{"formula": "Al₂YLaO₆", "sg": "P4/mmm, no. 123", "case": "1 + 1 superlattice", "xc": "HSE06", "median energy of the optical transitions [eV]": 11.05}
{"formula": "Hg₃BeS₄", "sg": "P4̄3m, no. 215", "xc": "HSE06+BSE", "median energy of the optical transitions [eV]": 4.180}